First-principles data

compound	space group	method	mean atomic volume [Å³/atom]
Bi3Rh2	No. 167	r2SCAN meta-GGA	24.1
C33H33Fe3MoO3P3	No. 146	r2SCAN+rVV10	9.8
Ta5VW2	No. 139	r2SCAN meta-GGA	17.0
AlCuGe	No. 216	DFT-LDA	16.0